PET-OMAD-S (machine-learned potential) run on L12 Pd3Sn finished: volume of the unit cell (Z = 1) = 62.67 Å³
optB86b-vdW run on NbTe3 in P21/m finished: unit cell volume (Z = 2) = 216.6 Å³
DFT-HSE06 run on cubic RuPdGa2 in No. 225 finished: unit-cell volume (16 atoms) = 221.4 Å³, volume per atom = 13.84 Å³
DFT-PBE run on rhombohedral Ti2Si in No. 166 finished: unit cell volume (hexagonal axes, Z = 3) = 157.6 Å³, volume per atom = 17.51 Å³
DFT-r2SCAN run on monoclinic Ba2Ir3O8 in No. 12 finished: unit-cell volume (26 atoms) = 393.1 Å³, volume per atom = 15.12 Å³
SevenNet-0+D3(BJ) (machine-learned potential) run on tetragonal Sn2SiGeO8 in No. 82 finished: cell volume (24 atoms) = 246.5 Å³, volume per atom = 10.27 Å³
DFT-PBEsol run on triclinic KC4N3 (potassium tricyanomethanide) in No. 2 finished: cell volume (16 atoms) = 297.7 Å³
DFT-PBEsol run on HfZrTa2Ge2 in I4mm finished: conventional cell volume = 217.0 Å³, number of formula units Z = 2
revPBE+D3(BJ) run on Ag in Fm-3m finished: conventional cell volume (4 atoms) = 66.42 Å³, volume per atom = 16.60 Å³
DFT-r2SCAN run on tetragonal NbP (niobium phosphide) in No. 109 finished: unit-cell volume = 127.7 Å³, number of formula units Z = 4
r²SCAN+rVV10 run on Ba2BiInS5 in Cmc21 finished: cell volume (Z = 4) = 979.6 Å³, volume per atom = 27.21 Å³
DFT-r2SCAN run on tetragonal Sc3MgZn2 in No. 123 finished: unit cell volume = 120.5 Å³, number of atoms in the cell = 6